| Crystal | Symmetry | Functional | Result |
|---|---|---|---|
| SrLa2Mn6Ge6 | I4/mmm | r2SCAN, harmonic, at constant volume | constant-volume heat capacity at 298 K (r2SCAN, harmonic approximation) 356 J/(mol K) |
| MnPd3Zn | Cmcm | r2SCAN meta-GGA | convex hull distance ΔE_hull 31 meV per atom; cohesive energy per atom 3.89 eV/atom; total DOS at the Fermi energy 0.27 per eV per atom; bare linear specific-heat coefficient γb 3.15 mJ/(mol K²); volumetric mass density 10.08 g/cm3 |
| tetragonal LaY2Pd | #123 | r2SCAN meta-GGA | convex hull distance ΔE_hull 52 meV per atom; cohesive energy per atom 4.49 eV/atom; total DOS at the Fermi energy 0.59 per eV per atom; bare linear specific-heat coefficient γb 5.56 mJ/(mol K²); volumetric mass density 6.24 g/cm3 |
| orthorhombic SrAg6Zn6 | #71 | r2SCAN meta-GGA | convex hull distance ΔE_hull 15 meV per atom; cohesive energy per atom 2.28 eV/atom; total DOS at the Fermi energy 0.32 per eV per atom; bare linear specific-heat coefficient γb 9.8 mJ/(mol K²); volumetric mass density 8.37 g/cm3 |